First-principles data

| Formula | Symmetry | Case | Method | Result |
|---|---|---|---|---|
| URb2O2S2 | No. 12 | - | r²SCAN+rVV10 | stiffness matrix element C11 46.1 GPa; stiffness matrix element C12 14.0 GPa; stiffness matrix element C13 21.5 GPa; stiffness matrix element C22 81.6 GPa; stiffness matrix element C23 26.9 GPa; stiffness matrix element C33 49.9 GPa |
| ReNbS3Se | No. 156 | - | rVV10 | mean atomic volume 19.6 Å³ per atom |
| Cu3Na3SeS2 | No. 63 | - | r²SCAN+rVV10 with independent particles and HSE06's gap, where absorption reaches 1 per μm | photon energy at which the absorption coefficient reaches 1 μm⁻¹ 1.47 eV |
| AgC3O2N4H3 | P-1 | - | r²SCAN+rVV10 | bulk modulus B 25 GPa |
| Au4SrGe3 | No. 123 | - | DFT (r2SCAN) | DOS at EF 0.34 per eV per atom |
| Ti2Ba5N6 | No. 2 | (1 0 0) surface, terminated by Ba over Ba, from the bulk band edges | hybrid DFT (HSE06) | surface EA -0.35 eV |
| CaLiP | No. 187 | - | PET-OMat-S (machine-learned potential) | ΔEf -0.90 eV/atom |
| CrMg30BaO32 | No. 123 | - | r²SCAN+U | E above hull 102 meV atom⁻¹; crystallographic density Dx 3.79 g/cm³ |